crystal & symmetry & theory & remark & result \\
\hline
CI$_5$NS$_2$ & P$\bar{1}$ & rev-vdW-DF2 & - & unit cell volume 651.2 Å³; number of atoms in the cell 18 \\
NbP & I41md & GGA-PBE & - & cell volume (Z = 4) 127.8 Å³ \\
Sn$_2$PdAg$_5$ & Pm & PET-OMat-S (machine-learned potential) & - & unit-cell volume (8 atoms) 150.6 Å³ \\
AlIn$_4$PSb$_4$ & R3m & HISS & - & volume of the unit cell (hexagonal axes) 940.2 Å³; number of atoms in the cell 30 \\
SnWMnBaO$_6$ & F$\bar{4}$3m & CHGNet 0.3.0 (machine-learned potential) & - & cell volume (40 atoms) 561.0 Å³ \\
AlW$_2$Nb & Immm & HISS & doubtful: it relaxed to a cell whose proportions differ from the given one's by over 8% & conventional cell volume (8 atoms) 129.2 Å³ \\
Mn2SiGe & P21 & PET-OMat-S (machine-learned potential) & - & unit cell volume 100.5 Å³; number of formula units Z 2 \\
Mo$_3$W$_3$V$_2$ & Immm & r²SCAN & - & unit cell volume 242.2 Å³; number of atoms in the cell 16; volume per atom 15.14 Å³ \\
Ag$_6$MgCa$_{12}$ & Im$\bar{3}$ & r²SCAN & - & unit-cell volume 1208 Å³; number of atoms in the cell 38; volume per atom 31.80 Å³ \\
Hf$_8$Mg & I4/mmm & r²SCAN & - & unit cell volume (18 atoms) 401.6 Å³ \\
NbHf$_3$C$_2$N$_2$ & R$\bar{3}$m & r²SCAN & - & volume of the conventional unit cell (hexagonal axes, 24 atoms) 282.0 Å³ \\
W2MoSi6 & C222 & r2SCAN+rVV10 & - & unit-cell volume (18 atoms) 239.3 Å³ \\
Ca3Al2O6 & R-3 & r2SCAN+rVV10 & - & cell volume V (hexagonal axes) 1347 Å³; number of formula units Z 9 \\
B2 MoW & Pm-3m & GGA-PBEsol & - & conventional cell volume 31.04 Å³; number of atoms in the cell 2; volume per atom 15.52 Å³ \\
AlIrTcTa & P4$_2$/mmc & MS1 & - & conventional cell volume (8 atoms) 117.6 Å³; volume per atom 14.71 Å³ \\
SnRhHfLi & F$\bar{4}$3m & vdW-DF3-opt1 & - & conventional cell volume 260.8 Å³; number of atoms in the cell 16 \\
AlPdLi$_2$ & P4$_2$/mmc & r²SCAN & - & unit-cell volume (Z = 2) 112.2 Å³ \\
IrCo$_4$Ti$_5$ & P4/mmm & r²SCAN & - & unit cell volume 136.6 Å³; number of formula units Z 1 \\
W2Ni4Al3Ge3 & I4/mmm & GGA-PBEsol & - & unit cell volume (24 atoms) 312.6 Å³; volume per atom 13.02 Å³ \\
WSTe & R3m & DFT-LDA & - & unit cell volume (hexagonal axes) 182.1 Å³; number of atoms in the cell 9 \\
GaIn$_3$Te$_4$ & Cmcm & GGA-PBE & - & cell volume 1053 Å³; number of formula units Z 4; volume per atom 32.90 Å³ \\
Au$_2$K$_3$I & P4/mmm & SevenNet-0 (machine-learned potential) & - & volume of the conventional unit cell (6 atoms) 212.7 Å³ \\
MnCPH6Cl3 & P1 & r2SCAN+rVV10 & - & unit cell volume 342.2 Å³; number of formula units Z 2 \\
Zn$_4$PbS$_3$Se$_2$ & C2/m & GGA-PBEsol & - & unit-cell volume 382.2 Å³; number of formula units Z 2; volume per atom 19.11 Å³ \\
PdNiV & Pmmn & r²SCAN & - & cell volume 77.04 Å³; number of formula units Z 2 \\
Pt$_4$Te & P$\bar{4}$2$_1$c & r²SCAN & - & unit cell volume 174.2 Å³; number of formula units Z 2 \\
rock-salt TiC & Fm$\bar{3}$m & r2SCAN+D3 & - & conventional cell volume 80.00 Å³; number of atoms in the cell 8 \\
NiPdPtZr$_3$Si$_3$ & P$\bar{6}$2m & r²SCAN & - & volume of the conventional unit cell (18 atoms) 293.2 Å³; volume per atom 16.29 Å³ \\
TbOCl & P4/nmm & GGA-PBE & - & unit-cell volume (6 atoms) 104.3 Å³; volume per atom 17.39 Å³ \\
Ca4SbNbS8 & C2/m & GGA-PBE & - & conventional cell volume (28 atoms) 696.6 Å³; volume per atom 24.88 Å³ \\
PdCuRb$_2$Cl$_6$ & P2$_1$ & r2SCAN+rVV10 & - & unit cell volume (20 atoms) 522.0 Å³ \\
orthorhombic ScLaO$_3$ & - & r2SCANh & - & volume of the conventional unit cell 265.2 Å³; number of atoms in the cell 20; volume per atom 13.26 Å³ \\